DFT results

Compound; Space group; Functional; Result
CdZn4SeTe4; Imm2; r²SCAN; "unit cell volume 571.2 Å³; number of formula units Z 2"
Y2Bi2O7; Cm, monoclinic; r²SCAN; unit cell volume (Z = 2) 317.5 Å³